DFT results

AlInP2(112) (P-4m2) [zincblende (110)]/Si(110) (Fd-3m), lattice match 2 by r2SCAN+rVV10 with HSE06 band edges (remark: not checked against measurements) => barrier height for holes going from AlInP2 to Si -0.51 eV, barrier height for electrons going from Si to AlInP2 0.56 eV
BaZnSn (P63/mmc, #194), p-type carriers by r2SCAN+SOC (remark: The undoped crystal's own electrons and holes change the coefficient by 10 μV/K or more up to 10²⁰ per cm³ at 300 K, up to 10²⁰ at 600 K and up to 10²¹ at 900 K, and the second set's often at heavier doping and lower temperature too. Those values, of which some even have their sign reversed, hang on the overlap, and on giving electrons and holes the same relaxation time. r2SCAN can close a real gap) => thermoelectric power (TEP) at 900 K with doping of 1e+19 per cubic centimetre -9 μV K⁻¹, thermoelectric power (TEP) at 900 K with doping of 1e+21 per cubic centimetre 38 μV K⁻¹
KNaSbAsF10 (P1, #1) by HSE => calculated band-gap energy 4.96 eV
FrAsN2 (Fd-3m) by r²SCAN => lowest q = 0 optical phonon frequency ν_opt (minus sign if imaginary) -185.3 cm^-1
Nb6RuPd (I4/mmm) by r²SCAN => Fermi-level DOS projected onto Nb 4d orbitals (per eV per Nb atom) 0.88, Fermi-level DOS projected onto Ru 4d orbitals (per eV per Ru atom) 0.50, Fermi-level DOS projected onto Pd 4d orbitals (per eV per Pd atom) 0.41
Bi2InTe4Cl (C2/m) by r²SCAN => Debye temperature from elastic wave velocities 139.0 K
La3Ni2Ru2P4 (P-3m1, #164) by r²SCAN => optical dielectric constant (real part, 633 nm) 5.4, dielectric loss factor ε″ at 633 nm wavelength 13
ZnAl10O16 (R3m, #160), Ho substitutional on Zn, in the growth that favours it most by r2SCAN with HSE06 band edges (remark: further charges may be stable) => formation energy (EF = Eg/2) 1.33 eV